Computed values

compound & symmetry & method & S_undoped(300 K) with DOS scattering [uV/K] & S_undoped(900 K) with DOS scattering [uV/K] \\
\hline
BiInS2 & R-3m & HSE06 + spin-orbit coupling & 0 & 1 \\